First-principles data

compound  symmetry  method  remark  result
hexagonal ScGdO3  P63cm, #185  r²SCAN  the magnetic order is undecided  net magnetic moment 2.33 μB/formula unit
Cu2FeTiS4  P-42m  r²SCAN  -  magnetic moment per formula unit 0.00 μB
orthorhombic Sn3CoMn2  Cmmm, #65  LDA (VWN)  doubtful: the result may owe much to the strain of another method's geometry  magnetic moment per formula unit 5.35 μB
CuF2  P42/mnm  LDA  doubtful: the run may have ended in a false, metastable or unconverged electronic or spin state  magnetic moment 0.00 μB per formula unit
WRu7  P-6m2  r²SCAN  -  magnetic moment 0.00 μB per formula unit
ThPd3Al2  P6/mmm  r²SCAN  -  magnetic moment 0.43 μB/formula unit
LaPd3Si  P4mm  PBEsol  -  total spin moment 0.00 μB per formula unit
orthorhombic HfMnCu2S4  Fmm2, #42  HSE06  -  net moment 0.00 μB/formula unit
rhombohedral Al2CuNiSi2  R3m, #160  r²SCAN  -  net moment 0.00 μB/formula unit
trigonal Pt2Rh  P-3m1, #164  r2SCAN+rVV10  the magnetic order is undecided  total spin moment 0.00 μB per formula unit
orthorhombic BeMgI4  I222, #23  r2SCAN+rVV10  -  net magnetic moment 0.00 μB per formula unit
orthorhombic CrLuO3  -  PBE  not the ground state  net moment per formula unit 3.0 μB
orthorhombic ZrCs3As2  Ibam, #72  r2SCAN+rVV10  the magnetic order is undecided  total magnetic moment 0.00 μB/formula unit
orthorhombic V2LiO4  Imma, #74  r2SCAN+U  -  total spin moment per formula unit 0.00 μB
triclinic TiHfAuO5  P1, #1  r2SCAN+U  -  net magnetic moment 0.00 μB/formula unit
Th2NiSi2  C2/m  r²SCAN  -  net magnetic moment 0.00 μB/formula unit
ScFe2In  Fm-3m  LDA  another spin order may be lower  net moment per formula unit 1.87 μB
hexagonal MnLuO3  P63cm, #185  r²SCAN  -  magnetic moment 1.33 μB/formula unit
triclinic Pt4Ta3C  P-1, #2  r²SCAN  -  magnetic moment 0.00 μB/formula unit
cubic Cr2P  Fm-3m, #225  r²SCAN  another spin order may be lower  M_tot per f.u. 6.25 μB
trigonal MoW2TlO8  P-3m1, #164  r2SCAN+U  -  net magnetic moment 0.00 μB per formula unit
brucite MgO2H2  -  vdW-DF3-opt2  -  magnetic moment 0.00 μB/formula unit
monoclinic Sn4EuCa  P2/m, #10  LDA (VWN)  another spin order may be lower  magnetic moment 6.99 μB per formula unit
trigonal Sn2HgCaP2  P-3m1, #164  r²SCAN  -  total spin moment 0.00 μB per formula unit
trigonal NeP2  P-3m1, #164  r2SCAN+D4  -  magnetic moment 0.00 μB/formula unit
hexagonal ReWSe4  P-6m2, #187  r²SCAN  another spin order may be lower  total magnetic moment 0.94 μB per formula unit
SrCuSi4O10  P4/ncc  r²SCAN  -  total magnetic moment 1.00 μB/formula unit
GaP  -  HSEsol  -  net magnetic moment 0.00 μB per formula unit
Ca3Mn5O12  R3  r²SCAN  the magnetic order is undecided  total spin moment 1.0 μB per formula unit
brownmillerite Fe2Ca2O5  -  r2SCAN+D3  in its own antiferromagnetic order  net moment per formula unit 0.00 μB
TiRuO4  I41/a  r²SCAN  -  net magnetic moment 0.00 μB/formula unit
orthorhombic CuCoFe2B4  Imm2, #44  LDA  another spin order may be lower  net magnetic moment 1.59 μB per formula unit